* BiZnAu6 (space group P4/mmm): r²SCAN density of states at the Fermi level 0.39 per eV per atom